{"compound": "Li₂CO₃", "space_group": "Cc, no. 9", "method": "r2SCAN0", "magnetic moment [μB per formula unit]": 0.00}
{"compound": "ZnBeGe₂As₄", "space_group": "I4̄, no. 82", "method": "DFT-r2SCAN", "total magnetic moment [μB per formula unit]": 0.00}
{"compound": "MoGa2SbO8", "space_group": "Cmmm", "method": "N12", "remark": "not the ground state", "net magnetic moment [μB per formula unit]": 0.99}
{"compound": "Pd₂Sc₇Te₂", "space_group": "Imm2, no. 44", "method": "DFT-r2SCAN", "remark": "the magnetic order is undecided", "magnetic moment [μB/formula unit]": 0.68}